First-principles data

PtSeS (P3m1), (112̄0) facet by RPBE (remark: on (11−20), C next to Pt, O to Se, at a higher saddle than the lowest, with the bond at 1.90 Å) => transition-state energy for splitting CO2 in RPBE 1.80 eV